## As1 Ga3 N4 in P3m1, no. 156
rSCAN results
unit cell volume: 99.87 Å³
number of formula units Z: 1
volume per atom: 12.48 Å³

## Ac2Th2O6Te in Cmcm
DFT-r2SCAN results
unit cell volume: 848.3 Å³
number of formula units Z: 4

## KNbS2 in R3m
r2SCAN+rVV10 results
unit cell volume (hexagonal axes): 238.3 Å³
number of formula units Z: 3

## YNi4Sn in Cmmm
DFT-PBEsol results
unit cell volume (Z = 2): 177.0 Å³
volume per atom: 14.75 Å³

## Li4Au2ZnSn in P-4m2
DFT-r2SCAN results
unit cell volume (8 atoms): 126.6 Å³

## Fe1 Hf2 Sn2 Zr4 in Amm2, no. 38
r2SCAN+rVV10 results
unit cell volume (Z = 2): 376.3 Å³

## Nb2 O9 Ra3 V1 in P-3m1, no. 164
r2SCAN+U results
unit cell volume (15 atoms): 213.9 Å³
volume per atom: 14.26 Å³

## As1 Br6 Li2 Na1 in R-3, no. 148
PET-OMat-S (machine-learned potential) results
unit cell volume (hexagonal axes): 846.8 Å³
number of atoms in the cell: 30

## Ge2 Mo1 Si2 Ta1 in I4_1md, no. 109
AM05 results
unit cell volume (24 atoms): 348.8 Å³

## ferroelectric tin thiohypodiphosphate
BLYP results
remark: it relaxed far from the starting structure
unit cell volume: 1034 Å³
number of formula units Z: 2

## Br1 Ir1 S1 in Pmmn, no. 59
r2SCAN+rVV10 results
unit cell volume (Z = 2): 131.7 Å³
volume per atom: 21.95 Å³

## C18 Si17 Sn1 Ta36 in P-6m2, no. 187
DFT-r2SCAN results
unit cell volume (Z = 1): 995.0 Å³
volume per atom: 13.82 Å³

## tin monoxide (SnO) in Fm-3m, no. 225
PET-OMat-S (machine-learned potential) results
unit cell volume: 134.2 Å³
number of atoms in the cell: 8

## Fe4 S4 Se1 Te3 in Cm, no. 8
mBEEF results
unit cell volume: 405.7 Å³
number of atoms in the cell: 24

## As2 Fe3 O11 Tl3 in C2, no. 5
DFT-r2SCAN results
unit cell volume: 628.5 Å³
number of formula units Z: 2

## Cu2 In3 Ti3 in P-62m, no. 189
DFT-r2SCAN results
unit cell volume: 137.9 Å³
number of formula units Z: 1

## Cl3 Sc3 Si1 in I4_132, no. 214
DFT-r2SCAN results
unit cell volume (Z = 8): 1191 Å³

## Ag1 Cu2 O4 Sb1 in Amm2, no. 38
r2SCAN+rVV10 results
unit cell volume: 219.8 Å³
number of formula units Z: 2

## Ga2 Ir1 O6 in P4_2/mnm, no. 136
DFT-r2SCAN results
unit cell volume: 184.0 Å³
number of formula units Z: 2

## quartz (silica) in P3_121, no. 152
DFT (LDA) results
unit cell volume (9 atoms): 102.7 Å³

## K1 Rh1 S2 in R-3m, no. 166
DFT-r2SCAN results
unit cell volume (hexagonal axes, Z = 3): 282.5 Å³

## Mg2Cu6B in Fm-3m
DFT-PBEsol results
unit cell volume (Z = 4): 444.4 Å³

## Ag2 In1 in C2/c, no. 15
DFT-PBEsol results
unit cell volume: 219.2 Å³
number of atoms in the cell: 12

## vanadium dioxide(R)
DFT-PBE results
unit cell volume (6 atoms): 59.85 Å³
volume per atom: 9.975 Å³

## TiAs2O6F2 in P-3
r2SCAN+D3(BJ) results
unit cell volume: 152.6 Å³
number of formula units Z: 1

## scheelite-type strontium molybdate in I4_1/a, no. 88
DFT-PBE results
unit cell volume: 364.1 Å³
number of atoms in the cell: 24

## CuAu-ordered InGaP2 in P-4m2, no. 115
DFT-r2SCAN results
unit cell volume: 92.09 Å³
number of formula units Z: 1

## Pd1 Pt1 Sc2 in Fm-3m, no. 225
PET-OMAD-S (machine-learned potential) results
unit cell volume (Z = 4): 276.8 Å³

## zinc orthoborate (Zn3(BO3)2) in P-1, no. 2
DFT-r2SCAN results
unit cell volume (44 atoms): 496.8 Å³

## Pd2 Se6 Te1 in P-31m, no. 162
DFT-r2SCAN results
unit cell volume: 198.4 Å³
number of formula units Z: 1

## Ca1 H1 I1 Se1 in Ima2, no. 46
r2SCAN+rVV10 results
unit cell volume (16 atoms): 461.0 Å³

## Hg1 Mg1 S2 in Cm, no. 8
DFT-PBEsol results
unit cell volume: 382.4 Å³
number of atoms in the cell: 16